First-principles data

compound, symmetry, functional, minimum As–O interatomic distance [Å], minimum Cr–O interatomic distance [Å], minimum Pa–O interatomic distance [Å]
monoclinic CrPaAs2O8, Cm, r²SCAN+U, 1.66, 2.13, 2.23